First-principles data

PdMg4Sr [Pmma, #51] | DFT-r2SCAN | unit cell volume 299.5 Å³ | number of atoms in the cell 12
In2PSb [P-4m2, #115] | DFT-PBEsol | unit cell volume 119.1 Å³ | number of formula units Z 1 | volume per atom 29.76 Å³
Ga6As3P2Sb [Cm, #8] | DFT-r2SCAN | unit cell volume (24 atoms) 553.1 Å³
Cu3Mg2Sc3 [Immm, #71] | DFT-r2SCAN | unit cell volume (Z = 2) 291.5 Å³ | volume per atom 18.22 Å³
Ru3Zr3Ge2Si [P-62m, #189] | HISS | unit cell volume 143.1 Å³ | number of atoms in the cell 9
Ag2Rb3F9 [P-3m1, #164] | DFT-r2SCAN | unit cell volume 240.8 Å³ | number of atoms in the cell 14
Pt2LaSi2 [P4/nmm, #129] | DFT-PBE | unit cell volume 185.1 Å³ | number of formula units Z 2 | volume per atom 18.51 Å³
Ta2EuBa3O9 [P-3m1, #164] | DFT-r2SCAN | unit cell volume (Z = 1) 229.3 Å³ | volume per atom 15.29 Å³
Ag3P11 [Cm, #8] | DFT-HSE06 | unit cell volume 577.1 Å³ | number of atoms in the cell 28
CaC2-type lutetium dicarbide [I4/mmm, #139] | DFT-r2SCAN | unit cell volume (Z = 2) 76.20 Å³
ordered Al0.25Ga0.75Se [C2, #5] | DFT (LDA) | unit cell volume (16 atoms) 365.0 Å³
GaKGe2O6 [C2221, #20] | DFT-r2SCAN | unit cell volume (Z = 4) 654.0 Å³